DFT results

When Co<sub>2</sub>P<sub>2</sub>Sc (No. 139) is calculated with DFT (r2SCAN), the max. atomic-sphere spin moment m<sub>s</sub> is 0.75 μB.